Calculated properties

When alpha-germanium (Ge) is calculated with PET-OMAD-S (machine-learned potential), the heat capacity at constant pressure at 300 K is 23.24 J/(mol K) and the entropy at 298.15 K is 32.95 J/(mol K). In the lab, it shows a heat capacity of 23.5 J/(mol K) (293 K) and a standard entropy of 31.09 J/(mol K) (cubic, 298.15 K).

When rock salt potassium iodide (KI) (at 4 GPa) is calculated with DFT (PBEsol), the heat capacity at constant pressure at 300 K is 49.56 J/(mol K) and the entropy at 298.15 K is 92.76 J/(mol K). Experiment gives KI (Fm-3m) at ambient pressure a heat capacity of 52.93 J/(mol K) (298 K) and a standard entropy of 106.39 J/(mol K) (single crystal, 298.15 K).

When cubic copper (Cu) (space group Fm-3m) is calculated with DFT (PBEsol) (remark: doubtful), the heat capacity at constant pressure at 300 K is 24.17 J/(mol K) and the entropy at 298.15 K is 30.97 J/(mol K). As measured, it has a heat capacity of 24.1 J/(mol K) (fcc, 273 K) and a standard entropy of 33.1 J/(mol K) (fcc, 298 K).

When tetragonal copper indium telluride (CuInTe2) (space group I-42d) is calculated with DFT (PBEsol), the heat capacity at constant pressure at 300 K is 97.28 J/(mol K) and the entropy at 298.15 K is 173.40 J/(mol K). As measured, it has a standard entropy of 180.8 J/(mol K) (298 K, integrated from measured Cp, low-temperature calorimetry).